At the AM05 level, Ca₂MgAu in Cmmm, orthorhombic shows a cell volume of 212.0 Å³ and a number of atoms in the cell of 8.